Simulation summary

With r2SCAN with HSE06 band edges, we obtain for a fluorine-on-oxygen substitution in aragonite calcium carbonate (growth environment most conducive to this defect, lattice site 4c (0.1, 0.25, 0.58)) (remark: further charges may be stable) an E_form (EF at midgap) of 2.24 eV.
With r2SCAN with HSE06 band edges, we obtain for Dy on Zn's site in Dy2ZnS4 (Pnma) (in the growth that favours it most) an E_form (EF at midgap) of 0.62 eV.
Calculations on an oxygen-on-selenium substitution in AgInP2Se6 (P-31c) (growth conditions most conducive to defect formation) with r2SCAN+rVV10 with HSE06 band edges yield an E_form (EF at midgap) of 0.73 eV.
Calculations on germanium on the copper site in CuGePS (R3m) (growth conditions most conducive to defect formation) with r2SCAN with HSE06 band edges (remark: further charges may be stable) yield an E_form (EF at midgap) of 1.94 eV.
Calculations on La on Sr's site in SrAl4O7 (C2/c) (in the growth that favours it most) with r2SCAN with HSE06 band edges (remark: further charges may be stable) yield an E_form (EF at midgap) of -1.11 eV.
With r2SCAN with HSE06 band edges, we obtain for As vacancy in LaYZn2As2O2 (P4mm) (site 1a at 0 0 0.46, in the growth that favours it most) an E_form (EF at midgap) of 1.34 eV.
Calculations on a chromium-on-hafnium substitution in Cu2HfTe3 (C2/m) (growth conditions most conducive to defect formation) with r2SCAN with HSE06 band edges (remark: further charges may be stable) yield an E_form (EF at midgap) of 0.36 eV.
With r2SCAN+rVV10 with HSE06 band edges, we obtain for interstitial hydrogen in barium tritelluride (BaTe3) (P-421m) (growth conditions most conducive to defect formation) (remark: further charges may be stable) an E_form (EF at midgap) of 1.65 eV.
Calculations on a chromium-on-aluminum substitution in Ag2Al2Te3S (C2) (growth conditions most conducive to defect formation) with r2SCAN+rVV10 with HSE06 band edges yield an E_form (EF at midgap) of 1.08 eV.
Calculations on an oxygen-on-selenium substitution in zirconium triselenide (ZrSe3) (P21/m) (Wyckoff position 2e (0.74, 0.25, 0.45), at the chemical potential limit most favorable to the defect) with r2SCAN+rVV10 with HSE06 band edges yield an E_form (EF at midgap) of 1.70 eV.
With r2SCAN with HSE06 band edges, we obtain for strontium on the calcium site in Sr2CaWO6 (P21/c) (growth conditions most conducive to defect formation) (remark: further charges may be stable) an E_form (EF at midgap) of 0.28 eV.
With r2SCAN with HSE06 band edges, we obtain for an aluminum-on-silicon substitution in ZnGa2SiAs4 (I-42m) (growth conditions most conducive to defect formation) an E_form (EF at midgap) of -0.23 eV.